DFT results

Q: What does r2SCAN+U give for Ag8 F48 Mn7 Te1 (P1, no. 1)?
A: The cell volume V is 842.9 Å³ and the number of formula units Z is 1.

Q: What does r2SCAN give for the silver oxide Ag2O3 (Fdd2, no. 43)?
A: The cell volume V is 500.3 Å³ and the number of formula units Z is 8.

Task: estimate the rev-vdW-DF2 result for S1 Se10 Te1 Zr6 (P1, no. 1).
Answer: cell volume V (18 atoms) 458.7 Å³

Task: estimate the r2SCAN result for Al1 Ga2 N2 Sb1 (P3m1, no. 156).
Answer: cell volume V 98.67 Å³, number of formula units Z 1 and volume per atom 16.45 Å³

Q: What does r2SCAN give for the vanadium molybdenum boride VMoB3 (C2/m, no. 12)?
A: The cell volume V is 352.3 Å³, the number of formula units Z is 8 and the volume per atom is 8.806 Å³.

Q: What does r2SCAN+rVV10 give for S2 Te1 (Ama2, no. 40)?
A: The cell volume V is 710.6 Å³ and the number of formula units Z is 8.

Task: estimate the r2SCAN result for the europium gold silicide EuAu6Si3 (Cmmm, no. 65).
Answer: cell volume V 780.0 Å³ and number of atoms in the cell 40

Task: estimate the r2SCAN+rVV10 result for C16H14Ag2CuN6 (C2/c, no. 15).
Answer: cell volume V (Z = 4) 1794 Å³

Task: estimate the HSE06 result for O1 P1 Ru1 Tm1 (P4/nmm, no. 129).
Answer: cell volume V (8 atoms) 119.7 Å³

Q: What does r2SCAN+U give for the lanthanum cobalt indium oxide LaCoInO5 (R-3, no. 148)?
A: The cell volume V (hexagonal axes) is 1152 Å³ and the number of atoms in the cell is 96.

Q: What does r2SCAN give for the copper cadmium oxide Cu2CdO4 (I41/a, no. 88)?
A: The cell volume V is 298.5 Å³ and the number of formula units Z is 4.

Task: estimate the PBE+U result for the Gd-Ga-Al compound Gd5GaAl2 (I4/mcm, no. 140).
Answer: cell volume V 877.8 Å³, number of atoms in the cell 32 and volume per atom 27.43 Å³

Q: What does PET-MAD-S 1.6 (machine-learned potential) give for the aluminum gallium arsenide AlGa2As3 (I-4m2, no. 119)?
A: The cell volume V is 274.3 Å³, the number of formula units Z is 2 and the volume per atom is 22.86 Å³.

Task: estimate the PBE result for Heusler Ni2MnSn (Fm-3m, no. 225).
Answer: cell volume V (16 atoms) 222.4 Å³

Task: estimate the r2SCAN+U+rVV10 result for the lithium chromium fluoride Li4Cr5F30 (P-1, no. 2).
Answer: cell volume V 435.6 Å³ and number of formula units Z 1

Q: What does HSE06+D3 give for rock-salt CdS (Fm-3m)?
A: The cell volume V is 155.5 Å³ and the number of atoms in the cell is 8.

Task: estimate the MACE-MPA-0+D3(BJ) (machine-learned potential) result for Lu1 O1 P1 Zn1 (R-3m, no. 166).
Answer: cell volume V (hexagonal axes) 372.6 Å³ and number of formula units Z 6

Task: estimate the r2SCAN result for the Rh-Sn compound RhSn4 (P3121, no. 152).
Answer: cell volume V (15 atoms) 349.8 Å³

Task: estimate the PBEsol result for CrTi2NbN4 (C2/m).
Answer: cell volume V (16 atoms) 150.0 Å³ and volume per atom 9.375 Å³

Task: estimate the PET-OMat-S+D3(BJ) (machine-learned potential) result for the beryllium bromide BeBr2 (Ibam, no. 72).
Answer: cell volume V 316.0 Å³ and number of atoms in the cell 12

Q: What does LDA give for the barium lead aluminum oxide BaPbAl4O8 (Pm, no. 6)?
A: The cell volume V (Z = 1) is 195.5 Å³.

Task: estimate the r2SCAN result for the Yb-Pt-Cu compound YbPtCu4 (F-43m, no. 216).
Answer: cell volume V 338.4 Å³ and number of atoms in the cell 24

Q: What does r2SCAN+D3(BJ) give for the cadmium bromide CdBr2 (P3m1, no. 156)?
A: The cell volume V is 260.7 Å³ and the number of atoms in the cell is 9.

Q: What does r2SCAN give for the calcium lead telluride CaPbTe2 (P4/mmm, no. 123)?
A: The cell volume V (4 atoms) is 135.5 Å³.

Task: estimate the MS-PBEl result for CdGaSbTe (R3m).
Answer: cell volume V (hexagonal axes, 12 atoms) 385.9 Å³ and volume per atom 32.16 Å³

Task: estimate the PBE result for the lutetium scandium aluminum oxide LuScAl2O6 (R3, no. 146).
Answer: cell volume V (hexagonal axes, 30 atoms) 308.4 Å³

Q: What does r2SCAN give for Lu2 O6 S1 (I-42m, no. 121)?
A: The cell volume V (18 atoms) is 216.7 Å³ and the volume per atom is 12.04 Å³.

Q: What does HISS give for stannite Cu2CdSnS4?
A: The cell volume V (16 atoms) is 340.0 Å³ and the volume per atom is 21.25 Å³.

Task: estimate the r2SCAN+rVV10 result for C9H24CoNP2S (P-1, no. 2).
Answer: cell volume V 684.0 Å³ and number of formula units Z 2

Task: estimate the r2SCAN result for Hf2N2Se (P-3m1).
Answer: cell volume V 74.30 Å³ and number of atoms in the cell 5

Q: What does HSE06 give for the cobalt nickel silver antimonide Co3NiAg2Sb8 (Cm, no. 8)?
A: The cell volume V (Z = 2) is 563.1 Å³.

Task: estimate the PBEsol result for the niobium vanadium antimonide NbV2Sb (Ama2, no. 40).
Answer: cell volume V 251.5 Å³ and number of formula units Z 4